{"compound": "NaTlPb2Cl6", "space_group": "R3, no. 146", "method": "r²SCAN shifted to the HSE06 gap+SOC", "refractive index n (λ → ∞)": 1.99, "electronic part of the relative permittivity (εel)": 3.97, "real refractive index (589 nm)": 2.08, "double refraction at long wavelengths": 0.033, "optical anisotropy Δn (589 nm)": 0.037, "Abbe coefficient": 14}
{"compound": "LiNp2MoO8", "space_group": "Cmmm, no. 65", "method": "r²SCAN shifted to the HSE06 gap", "refractive index n (λ → ∞)": 2.85, "electronic part of the relative permittivity (εel)": 8.13, "real refractive index (589 nm)": 2.72, "double refraction at long wavelengths": 1.143, "optical anisotropy Δn (589 nm)": 1.164, "lowest photon energy with direct absorption coefficient α_dir ≥ 1 μm⁻¹ [eV]": 1.16}
{"compound": "CsAtCl2", "space_group": "R-3m, no. 166", "method": "r²SCAN+rVV10 shifted to the HSE06 gap", "refractive index n (λ → ∞)": 1.93, "electronic part of the relative permittivity (εel)": 3.74, "real refractive index (589 nm)": 2.00, "double refraction at long wavelengths": 0.534, "optical anisotropy Δn (589 nm)": 0.625, "Abbe coefficient": 18}
{"compound": "AlTi3S6", "space_group": "P-1, no. 2", "method": "r²SCAN shifted to the HSE06 gap", "refractive index n (λ → ∞)": 4.49, "electronic part of the relative permittivity (εel)": 20.2, "double refraction at long wavelengths": 2.435, "optical anisotropy Δn (589 nm)": 2.042, "lowest photon energy with direct absorption coefficient α_dir ≥ 1 μm⁻¹ [eV]": 0.84}
{"compound": "Ba2BiFeO6", "space_group": "Fm-3m", "method": "r²SCAN+U shifted to the HSE06 gap", "refractive index n (λ → ∞)": 2.41, "electronic part of the relative permittivity (εel)": 5.80, "real refractive index (589 nm)": 2.78, "lowest photon energy with direct absorption coefficient α_dir ≥ 1 μm⁻¹ [eV]": 2.18, "computed absorption onset energy minus bandgap [eV]": 1.06, "lowest photon energy with direct absorption coefficient α_dir ≥ 10 μm⁻¹ [eV]": 2.49}
{"compound": "Tl3Cd2I7", "space_group": "Pbam", "method": "r²SCAN+rVV10 shifted to the HSE06 gap", "refractive index n (λ → ∞)": 2.33, "electronic part of the relative permittivity (εel)": 5.43, "real refractive index (589 nm)": 2.48, "double refraction at long wavelengths": 0.029, "optical anisotropy Δn (589 nm)": 0.038, "lowest photon energy with direct absorption coefficient α_dir ≥ 1 μm⁻¹ [eV]": 3.10}
{"compound": "CsAgCdTe2", "space_group": "I-4m2, no. 119", "method": "r²SCAN+rVV10 shifted to the HSE06 gap", "refractive index n (λ → ∞)": 2.57, "electronic part of the relative permittivity (εel)": 6.63, "real refractive index (589 nm)": 2.90, "double refraction at long wavelengths": 0.006, "optical anisotropy Δn (589 nm)": 0.080, "lowest photon energy with direct absorption coefficient α_dir ≥ 1 μm⁻¹ [eV]": 1.97}
{"compound": "NaPaOSe2", "space_group": "Cmcm", "method": "r²SCAN shifted to the HSE06 gap", "refractive index n (λ → ∞)": 2.71, "electronic part of the relative permittivity (εel)": 7.34, "real refractive index (589 nm)": 3.34, "double refraction at long wavelengths": 0.694, "optical anisotropy Δn (589 nm)": 1.360, "lowest photon energy with direct absorption coefficient α_dir ≥ 1 μm⁻¹ [eV]": 1.74}
{"compound": "KAgS2", "space_group": "C2/c, no. 15", "method": "r²SCAN+rVV10 shifted to the HSE06 gap", "refractive index n (λ → ∞)": 2.16, "electronic part of the relative permittivity (εel)": 4.67, "real refractive index (589 nm)": 2.32, "double refraction at long wavelengths": 0.445, "optical anisotropy Δn (589 nm)": 0.569, "lowest photon energy with direct absorption coefficient α_dir ≥ 1 μm⁻¹ [eV]": 2.48}
{"compound": "Cs3NaCu2Cl6", "space_group": "P-3m1, no. 164", "method": "r²SCAN+rVV10 shifted to the HSE06 gap", "refractive index n (λ → ∞)": 1.58, "electronic part of the relative permittivity (εel)": 2.50, "real refractive index (589 nm)": 1.60, "double refraction at long wavelengths": 0.028, "optical anisotropy Δn (589 nm)": 0.030, "Abbe coefficient": 38}
{"compound": "SiO2 (silica)", "space_group": "P-1, no. 2", "method": "r²SCAN shifted to the HSE06 gap", "refractive index n (λ → ∞)": 1.36, "electronic part of the relative permittivity (εel)": 1.86, "real refractive index (589 nm)": 1.37, "double refraction at long wavelengths": 0.001, "optical anisotropy Δn (589 nm)": 0.001, "Abbe coefficient": 87, "experimental value": "SiO2 (amorphous): refractive index 1.458 (visible); SiO2 (quartz (amethyst), P3121): size of the birefringence 0.009 (single crystal); SiO2 (α-quartz, P3121): electronic permittivity 2.4"}
{"compound": "CsInO2", "space_group": "Pna21, no. 33", "method": "r²SCAN shifted to the HSE06 gap", "refractive index n (λ → ∞)": 1.83, "electronic part of the relative permittivity (εel)": 3.34, "real refractive index (589 nm)": 1.88, "double refraction at long wavelengths": 0.040, "optical anisotropy Δn (589 nm)": 0.042, "Abbe coefficient": 20}
{"compound": "CdTa(BF4)F6", "space_group": "P21/c, no. 14", "method": "r²SCAN shifted to the HSE06 gap", "refractive index n (λ → ∞)": 1.48, "electronic part of the relative permittivity (εel)": 2.20, "real refractive index (589 nm)": 1.49, "double refraction at long wavelengths": 0.013, "optical anisotropy Δn (589 nm)": 0.014, "Abbe coefficient": 78}
{"compound": "RbLiSiAs2", "space_group": "C2/m, no. 12", "method": "r²SCAN+rVV10 shifted to the HSE06 gap", "refractive index n (λ → ∞)": 2.77, "electronic part of the relative permittivity (εel)": 7.65, "real refractive index (589 nm)": 2.96, "double refraction at long wavelengths": 0.417, "optical anisotropy Δn (589 nm)": 0.375, "lowest photon energy with direct absorption coefficient α_dir ≥ 1 μm⁻¹ [eV]": 0.89}
{"compound": "CsCe(CO3)2", "space_group": "C2/c, no. 15", "method": "r²SCAN+U shifted to the HSE06 gap", "refractive index n (λ → ∞)": 1.63, "electronic part of the relative permittivity (εel)": 2.65, "real refractive index (589 nm)": 1.64, "double refraction at long wavelengths": 0.092, "optical anisotropy Δn (589 nm)": 0.095, "Abbe coefficient": 67}
{"compound": "Rb2CdI2Cl2", "space_group": "I4/mmm", "method": "r²SCAN shifted to the HSE06 gap+SOC", "refractive index n (λ → ∞)": 1.83, "electronic part of the relative permittivity (εel)": 3.34, "real refractive index (589 nm)": 1.88, "double refraction at long wavelengths": 0.087, "optical anisotropy Δn (589 nm)": 0.113, "Abbe coefficient": 21}
{"compound": "InGaZrBr6", "space_group": "P-31c, no. 163", "method": "r²SCAN+rVV10 shifted to the HSE06 gap", "refractive index n (λ → ∞)": 2.27, "electronic part of the relative permittivity (εel)": 5.14, "real refractive index (589 nm)": 2.62, "double refraction at long wavelengths": 0.166, "optical anisotropy Δn (589 nm)": 0.377, "lowest photon energy with direct absorption coefficient α_dir ≥ 1 μm⁻¹ [eV]": 2.34}
{"compound": "LiSr3FeO6", "space_group": "R-3c, no. 167", "method": "r²SCAN+U shifted to the HSE06 gap", "refractive index n (λ → ∞)": 2.20, "electronic part of the relative permittivity (εel)": 4.84, "real refractive index (589 nm)": 2.38, "double refraction at long wavelengths": 0.029, "optical anisotropy Δn (589 nm)": 0.047, "Abbe coefficient": 6.7}
{"compound": "LiPbP", "space_group": "R-3m", "method": "r²SCAN shifted to the HSE06 gap+SOC", "refractive index n (λ → ∞)": 3.78, "electronic part of the relative permittivity (εel)": 14.3, "real refractive index (589 nm)": 4.31, "double refraction at long wavelengths": 0.110, "optical anisotropy Δn (589 nm)": 0.994, "lowest photon energy with direct absorption coefficient α_dir ≥ 1 μm⁻¹ [eV]": 0.70}
{"compound": "LaIn3Se6", "space_group": "P21/m", "method": "r²SCAN+rVV10 shifted to the HSE06 gap", "refractive index n (λ → ∞)": 3.08, "electronic part of the relative permittivity (εel)": 9.51, "real refractive index (589 nm)": 3.47, "double refraction at long wavelengths": 0.143, "optical anisotropy Δn (589 nm)": 0.125, "lowest photon energy with direct absorption coefficient α_dir ≥ 1 μm⁻¹ [eV]": 1.27}
{"compound": "KNaAuBi", "space_group": "P21/m", "method": "r²SCAN shifted to the HSE06 gap+SOC", "refractive index n (λ → ∞)": 3.60, "electronic part of the relative permittivity (εel)": 12.9, "real refractive index (589 nm)": 3.51, "double refraction at long wavelengths": 1.568, "optical anisotropy Δn (589 nm)": 1.263, "lowest photon energy with direct absorption coefficient α_dir ≥ 1 μm⁻¹ [eV]": 0.92}
{"compound": "K3Sr2OsO6", "space_group": "C2/m, no. 12", "method": "r²SCAN shifted to the HSE06 gap", "refractive index n (λ → ∞)": 1.91, "electronic part of the relative permittivity (εel)": 3.64, "real refractive index (589 nm)": 1.97, "double refraction at long wavelengths": 0.043, "optical anisotropy Δn (589 nm)": 0.051, "Abbe coefficient": 16}
{"compound": "Fr2SnAt2Cl2", "space_group": "I4/mmm, no. 139", "method": "r²SCAN shifted to the HSE06 gap+SOC", "refractive index n (λ → ∞)": 2.18, "electronic part of the relative permittivity (εel)": 4.77, "real refractive index (589 nm)": 2.45, "double refraction at long wavelengths": 0.227, "optical anisotropy Δn (589 nm)": 0.334, "lowest photon energy with direct absorption coefficient α_dir ≥ 1 μm⁻¹ [eV]": 1.72}
{"compound": "K2CeMnO4", "space_group": "P2/m, no. 10", "method": "r²SCAN+U shifted to the HSE06 gap", "refractive index n (λ → ∞)": 1.91, "electronic part of the relative permittivity (εel)": 3.64, "real refractive index (589 nm)": 1.96, "double refraction at long wavelengths": 0.183, "optical anisotropy Δn (589 nm)": 0.223, "Abbe coefficient": 18}